Computed values

Calculations on CsMg4PAs2 (#123) (at 4.5 gigapascals) with r2SCAN+D3(BJ) (remark: doubtful) yield a static k value of 10.

With DFT (PBEsol), we obtain for YZrF6 (yttrium zirconium fluoride) (#225) (+1% axial strain in the [110] direction) (remark: without LO-TO splitting) a maximum zone-center phonon frequency (no LO-TO splitting) of 534 cm-1.